Pu3Cl7F in Cm was studied in r²SCAN+rVV10, where its total spin moment equals 16.00 μB/formula unit.

BiNi2F9 in P321 was studied in AM05 (remark: another spin order may be lower), where its total spin moment equals 2.00 μB/formula unit.

CsMg4B3N6 in P21/c was studied in r2SCAN, where its total spin moment equals 0.00 μB/formula unit.

RbKSn4 in F-43m was studied in r2SCAN, where its total spin moment equals 0.00 μB/formula unit.

CaCo2PAs in I4mm was studied in TPSS, where its total spin moment equals 1.17 μB/formula unit.

Within r2SCAN, NbV2S in I-42m is found to have a total spin moment of 0.00 μB/formula unit.

KLaReTcO6 in P21/m was studied in HSE06, where its total spin moment equals 0.00 μB/formula unit.

Within LDA, FeW3Co2Ni2 in Cmm2 (remark: another spin order may be lower) is found to have a total spin moment of 1.73 μB/formula unit.

CoNi2 in P-3m1 was studied in PBEsol, where its total spin moment equals 2.95 μB/formula unit.

Ag2Hg2Te3O12 in P21/c was studied in HSE06, where its total spin moment equals 0.00 μB/formula unit.

Within r2SCAN, Na2LiCrO3 in P42/mnm is found to have a total spin moment of 0.00 μB/formula unit.

Within r2SCAN, Rh5Cu3Be8 in Pm-3m is found to have a total spin moment of 0.00 μB/formula unit.

Within r²SCAN+rVV10, HgZnS2 in R3m is found to have a total spin moment of 0.00 μB/formula unit.

YAg5Te4 in C2/c was studied in r²SCAN+rVV10, where its total spin moment equals 0.00 μB/formula unit.

Within r²SCAN+U, Ca2VO3 in C2/m is found to have a total spin moment of 0.00 μB/formula unit.

Within r2SCAN, Zr6CoSn2 in P-62m is found to have a total spin moment of 0.00 μB/formula unit.

Within PBE, Zr6CoSb2 in P-62m is found to have a total spin moment of 0.00 μB/formula unit.

Zn3NiTiSiO8 in R3m was studied in PBEsol (remark: another spin order may be lower), where its total spin moment equals 2.00 μB/formula unit.

ZrH in Pnma was studied in r2SCAN, where its total spin moment equals 0.00 μB/formula unit.

Within r2SCAN, AgRhNpO6 in P-31c is found to have a total spin moment of 0.00 μB/formula unit.

MnRuF6 in R-3 was studied in r2SCAN, where its total spin moment equals 0.00 μB/formula unit.

Within HSE06, Na2Cu2HfS4 in C2/m is found to have a total spin moment of 0.00 μB/formula unit.

Within r²SCAN+rVV10, SmHfF7 in P21 (remark: 4f moments left out) is found to have a total spin moment of 0.00 μB/formula unit.

GdFeIr in Imma was studied in PBE, where its total spin moment equals 4.75 μB/formula unit.

Fe2Co3Ni3 in P-4m2 was studied in PBEsol (remark: another spin order may be lower), where its total spin moment equals 11.96 μB/formula unit.

Within r2SCAN, Cs3Y15Sn4Se14 in P-1 is found to have a total spin moment of 0.00 μB/formula unit.

Within PBEsol, BaCu3O4 in Cmmm is found to have a total spin moment of 0.49 μB/formula unit.

Within r2SCAN, Gd2Si in I4/mcm is found to have a total spin moment of 16.43 μB/formula unit.

C1b MnAuSn was studied in r2SCAN, where its total spin moment equals 4.21 μB/formula unit.

LiGaCl4 in P21/c was studied in r2SCAN, where its total spin moment equals 0.00 μB/formula unit.

YBiFeCrO6 in Pc was studied in HSE06, where its total spin moment equals 2.0 μB/formula unit.

Within r2SCAN, Ca7Tl3N2 in Cmmm is found to have a total spin moment of 0.00 μB/formula unit.